{"formula": "Fe0.65Ge0.35 amorphous alloy", "xc": "DFT (r2SCAN)", "remark": "a learned potential made the glass; this method failed its lab check", "lattice thermal conductivity κL at 300 K [W m-1 K-1]": 0.79}
{"formula": "amorphous Co65B29Nb6", "xc": "DFT (r2SCAN)", "remark": "a learned potential made the glass; this method failed its lab check", "lattice thermal conductivity κL at 300 K [W m-1 K-1]": 0.89}
{"formula": "Fe0.68Co0.22B0.1 amorphous alloy", "xc": "DFT (r2SCAN)", "remark": "a learned potential made the glass; some cells are partly ordered; this method failed its lab check", "lattice thermal conductivity κL at 300 K [W m-1 K-1]": 0.96}
{"formula": "Co0.6B0.28Ni0.12 amorphous alloy", "xc": "DFT (r2SCAN)", "remark": "a learned potential made the glass; this method failed its lab check", "lattice thermal conductivity κL at 300 K [W m-1 K-1]": 0.93}